Simulation summary

## Sr5Mn2N6 (C2/c, No. 15)
r2SCAN+DMFT at 600 K with a fixed double counting results
magnetic-ion share of the DMFT DOS at the gap edge where that share is smaller (0 if gapless or if a wide band sets the gap): 0.00 %

## norsethite BaMg(CO3)2 (R-3m, No. 166), p-type conduction
r2SCAN + spin-orbit coupling results
S at carrier concentration 1e+18 cm⁻³ and T = 900 K: 746 μV K⁻¹
S at carrier concentration 1e+19 cm⁻³ and T = 900 K: 548 μV K⁻¹
S at carrier concentration 1e+20 cm⁻³ and T = 900 K: 351 μV K⁻¹
S at carrier concentration 1e+21 cm⁻³ and T = 900 K: 167 μV K⁻¹

## Sr2Ag(PO4)2 (C2/m, No. 12)
r2SCAN shifted to the HSE06 gap results
principal refractive index at 589 nm (axis inclined 8° to c): 1.66
refractive index n for 589 nm light polarised nearly normal to the b–c plane: 1.92
index of refraction for b-polarized light (589 nm): 2.87

## Sc5Cu4In (P4/mmm, No. 123)
r²SCAN results
Sc 3d partial density of states at the Fermi level per eV per Sc atom: 0.84
Cu 3d partial density of states at the Fermi level per eV per Cu atom: 0.11
In 5s partial density of states at the Fermi level per eV per In atom: 0.025
In 5p partial density of states at the Fermi level per eV per In atom: 0.29

## TlUBr6 (Cc)
r2SCAN+rVV10 results
number of electrons in occupied 6s states per Tl atom: 2.0
normalized first moment of the occupied Tl 6s projected density of states about the VBM: -3.38 eV
number of electrons in occupied 6p states per Tl atom: 0.7
number of electrons in occupied 6d states per U atom: 2.5
number of electrons in occupied 5f states per U atom: 2.8
normalized first moment of the occupied U 5f projected density of states about the VBM: -0.87 eV

## Rb2AuAs (Cmcm, No. 63)
r2SCAN+rVV10 results
C44: 17.8 GPa
C55: 5.6 GPa
C66: 4.4 GPa

## Hf3Zr3MnBi2 (P-62m, No. 189)
r2SCAN + spin-orbit coupling results
m_orb(Zr) for M ∥ c: 0.000 μB
m_orb(Zr) for M ∥ b: 0.002 μB
m_orb(Mn) for M ∥ b: -0.046 μB

## LaTaO4 (P4/nbm, No. 125)
MACE-MPA-0+D3(BJ) (machine-learned potential) results
heat of formation: -3.44 eV/atom